Formula & Symmetry & Theory & Remark & Net magnetic moment [μB/formula unit] \\
\hline
Au2Zr & I4/mmm, no. 139 & r²SCAN0 & - & 0.07 \\
Ga2S2Se2Zn & C2, no. 5 & r²SCAN+rVV10 & - & 0.00 \\
NbNiPt2 & C2/m, no. 12 & r²SCAN+rVV10 & another spin order may be lower & 0.84 \\
MgSO3·5H2O & P1, no. 1 & r²SCAN+rVV10 & - & 0.00 \\
Cr2Mg2O9Ta2 & C2/c, no. 15 & r2SCAN & another spin order may be lower & 8.00 \\
BaIr2P2 & I4/mmm & r2SCAN & - & 0.00 \\
Gd2Mn12Co5 & R-3m & PBE+U & another spin order may be lower & 4.24 \\
Nb4SiC3 & P63/mmc & r2SCAN & - & 0.00 \\
Zr5SnSb3 & Cmcm & r2SCAN & - & 0.00 \\
GeLi2O5V & P4/nmm, no. 129 & r2SCAN & the magnetic order is undecided & 0.00 \\
NaO6SbSr3 & R-3c, no. 167 & r2SCAN & - & 0.00 \\
HMn2O4 & Pmn2_1, no. 31 & r²SCAN+U & - & 7.0 \\